Within r2SCAN, RuV2B2 (space group Cmmm, no. 65) is found to have a bulk modulus of 293 GPa. Within r2SCAN, TiZnAl (space group Imma) is found to have a bulk modulus of 119 GPa. SnPdS3 (space group C2/m, no. 12) was studied in r2SCAN+rVV10, where its bulk modulus equals 29 GPa. NbGe2 (space group P6222) was studied in r2SCAN, where its bulk modulus equals 155 GPa. Ba6RhAu (space group C2/m) was studied in r2SCAN+rVV10, where its bulk modulus equals 12 GPa. Within r2SCAN+U, Mg3V4P6O24 (space group P-1, no. 2) is found to have a bulk modulus of 131 GPa. Ag5SbTe4 (space group C2/m, no. 12) was studied in r2SCAN+rVV10, where its bulk modulus equals 52 GPa. Within r2SCAN, AuNdSb (space group P63/mmc, no. 194) is found to have a bulk modulus of 76 GPa. Mn2Ni3P (space group R-3m) was studied in r2SCAN, where its bulk modulus equals 169 GPa. Sc4BiTe3 (space group I4/mmm, no. 139) was studied in r2SCAN+rVV10, where its bulk modulus equals 69 GPa. Within r2SCAN+rVV10, B2SO6 (space group I-42m) is found to have a bulk modulus of 51 GPa. ZrNBr (space group Pmmn) was studied in r2SCAN+rVV10, where its bulk modulus equals 43 GPa.